Task: estimate the vdW-DF-C09 result for CaYAgZn in F-43m.
Answer: cell volume per atom 22.4 Å³/atom